Simulation summary

Mg13Ag12Al4Ge16 (I-43m), (100) surface; DFT (PBEsol); WF 4.33 eV
(001)-oriented orthorhombic UWC2 surface (Pnma, No. 62), 5.5 Å slab; r2SCAN meta-GGA; WF 4.88 eV
(100)-oriented monoclinic RbNb3Se3 surface (P2_1/m, No. 11); r2SCAN meta-GGA; WF 3.21 eV
SrFeN2, (110) thin film, ca. 9 Å thick, in the ordered crystal's own setting, outermost N sites occupied by As; HSE06 hybrid DFT; WF 3.09 eV
Zr2NbAg, (110) thin film, thickness ~7 Å, Li replacing the outermost Ag atoms; rMS-RPBEl; WF 3.94 eV
(100)-oriented cubic Sc6Rh7Al16 surface (Fm-3m, No. 225), Sc4Rh3 termination above 4 Al; r2SCAN meta-GGA; WF 3.31 eV
CoPt2Ni2 (R3m), (11-20) surface, 5.3 Å film; r2SCAN meta-GGA; WF 4.80 eV
(21-30)-oriented hexagonal GaSnSb surface (P6_3mc, No. 186); r²SCAN+rVV10; WF 4.80 eV